1. cubic AgNaRb2F6 [Fm-3m, no. 225]: r²SCAN volume of the conventional unit cell (Z = 4) 639.6 Å³, volume per atom 15.99 Å³